We ran r2SCAN on Li2RaBaH6 [P63/mmc] and found that its hydrogenic acceptor binding energy is 48.65 meV, its effective acceptor Bohr radius a_A is 10.1 Å and its static permittivity ε_s in the screened Coulomb potential of a point charge is 14.4.